Computed values

compound & symmetry & theory & remark & result \\
\hline
Cu$_{2}$MgSnTe$_{4}$ & No. 121 & r2SCAN+rVV10 and r2SCAN & signs depend on the cell's orientation & piezoelectric constant e$_{14}$ 0.07 C m⁻²; piezoelectric constant e$_{36}$ 0.00 C m⁻² \\
LiInRh4O8 & F-43m & r²SCAN & signs depend on the cell's orientation & piezoelectric constant e$_{14}$ 0.25 C m⁻² \\